{"formula": "ferroelectric orthorhombic hafnium oxide", "case": "H_i–V_O complex", "xc": "DFT-HSE06", "total spin moment for q = +3 [Bohr magnetons]": 0, "total spin moment for q = -1 [Bohr magnetons]": 0, "total spin moment for q = -3 [Bohr magnetons]": 0}